DFT results

When Lu5Ir4Si10 (space group P4/mbm) is calculated with r²SCAN, the nearest neighbours (Si–Si) is 2.34 Å, the nearest neighbours (Ir–Si) is 2.37 Å and the nearest neighbours (Lu–Si) is 2.83 Å.
When trigonal Cu$_{2}$Ni$_{2}$Ca$_{3}$As$_{4}$ (space group P$\bar{3}$m1, trigonal) is calculated with r²SCAN, the quadrupole coupling size (Cu) is 46.6 MHz and the highest NQR line (Cu) is 23.3 MHz.
When triclinic C$_{10}$H$_{6}$Cl$_{2}$N$_{2}$S$_{2}$ (space group P$\bar{1}$, triclinic) is calculated with DD-r2SCANH, the computed smallest direct gap is 4.809 eV.
When Co7Ir (space group Fm-3m) is calculated with r²SCAN, the bulk modulus is 211 GPa.
We ran r2SCAN+rVV10 on P-4m2 InGaAs2(112) [zincblende (110)] on Fmmm Cs2P3(100) and found that its work of separation is 0.451 J/m², its shortest distance across is 2.54 Å and its interface dipole is 2.30 eV.
When tetragonal BaC$_{4}$O$_{4}$ (barium squarate) (space group I4/mcm, tetragonal) is calculated with r²SCAN, the elastic constant (C11) is 61.5 GPa, the elastic constant (C12) is 41.1 GPa, the elastic constant (C13) is 48.0 GPa, the elastic constant (C33) is 104 GPa, the elastic constant (C44) is 25.1 GPa and the elastic constant (C66) is 24.3 GPa.
We ran r²SCAN on hexagonal Ga$_{6}$Au$_{2}$LaBa$_{3}$ (space group P6/mmm, hexagonal) and found that its states at Fermi level with spin-orbit coupling is 0.70 per eV per atom.
We ran HSE on the Be$_\text{Al}$–V$_\text{Al}$ complex in wurtzite aluminum nitride (remark: Be_Al–v_Al(-4) may not be converged; Be_Al–v_Al can rearrange into a lower defect; shallow levels aren't counted) and found that its lowest stable charge is -4 e.
We ran r²SCAN on Fe2Ga3N5 (space group Cmc21) and found that its density is 5.69 g/cm³, its energy above competing phases is 65 meV/atom and its cohesive energy is 4.57 eV/atom.
When orthorhombic Sn$_{2}$ScLa$_{2}$ (space group Immm, orthorhombic) is calculated with OFR2 (remark: doubtful: it includes the strain energy of another functional's geometry), the energy of formation is -0.77 eV/atom.
When monoclinic C$_{2}$H$_{4}$N$_{2}$Se$_{2}$ (space group P2$_{1}$/c, monoclinic) is calculated with rVV10, the volume is 13.5 Å³/atom.
When orthorhombic AlBa$_{3}$As$_{3}$ (space group Cmce, orthorhombic) is calculated with r2SCAN+rVV10, the field gradient Vzz (Al) is 0.47 ×10²¹ V/m², the field gradient's asymmetry (Al) is 0.76, the quadrupole coupling size (Al) is 1.68 MHz and the highest NQR line (Al) is 0.463 MHz.
We ran MACE-MPA-0+D3(BJ) (machine-learned potential) on trigonal AlPSiS (space group P3m1, trigonal) and found that its elastic constant C44 is 13.36 GPa and its Poisson's ratio (Hill average) is 0.281.
When monoclinic CrScK$_{2}$S$_{4}$ (space group P2/m, monoclinic) is calculated with HSE, the computed band gap is 2.47 eV.
When cubic Pb$_{3}$CaF$_{8}$ (space group Pm$\bar{3}$m, cubic) is calculated with HSE06+BSE, the binding energy of the lowest direct exciton is 1.005 eV, the energy of the lowest bright exciton is 4.799 eV and the refractive index at 589 nm with excitons is 1.941.
We ran HSE06+D3(BJ) on orthorhombic V$_{2}$S$_{5}$ (vanadium pentasulfide) (space group Pmmn, orthorhombic) and found that its energy of formation is -0.59 eV/atom.
We ran r2SCAN+U on tetragonal UCs$_{2}$I$_{2}$Cl$_{4}$ (space group I4/mmm, tetragonal) and found that its other spins edge below the valence band top is 0.51 eV and its other spins edge above the conduction band bottom is 0.94 eV.
When Sr2NiFeO6 (space group Fm-3m) is calculated with r2SCAN+U, the interband ε2 (0.5 eV) is 12, the interband ε2 (0.75 eV) is 7.9, the interband ε2 (1 eV) is 7.6, the interband ε2 (1.25 eV) is 8.5, the interband ε2 (1.5 eV) is 6.1 and the interband ε2 (2 eV) is 4.0.
We ran r²SCAN on SrIn5O8 (space group F-43m) and found that its shear modulus is 35 GPa and its Young's modulus is 96 GPa.
We ran the study of a defect (r2SCAN, against HSE06's band edges) on a bismuth-on-aluminum substitution in Sr2Al2O5 (space group Ima2) and found that its defect's formation energy in mid-gap, under the growth that favours it is 0.77 eV.
We ran r²SCAN on tetragonal Ir$_{3}$Cr$_{2}$ (space group I4/mmm, tetragonal) and found that its density of states within about 0.2 eV of the Fermi level is 0.875 states/eV per atom.
When a (310) slab of tetragonal CoTaHf (space group P4/mbm, tetragonal) (spin polarization neglected) is calculated with r²SCAN, the surface energy is 2.38 J/m2.
When tetragonal Pd$_{9}$MoV$_{2}$ (space group P4/mmm, tetragonal) is calculated with r²SCAN, the energy of formation is -0.18 eV/atom.
When Sc4SnC2Sb (space group P-6m2) is calculated with r²SCAN, the plasma frequency is 4.52 eV, the rms Fermi velocity is 5.77 ×10⁵ m/s, the resistivity times mean free path is 18.5 ×10⁻¹⁶ Ω m², the lowest plasma frequency is 0.81 eV, the highest plasma frequency is 5.50 eV and the resistivity times mean free path along best axis is 12.7 ×10⁻¹⁶ Ω m².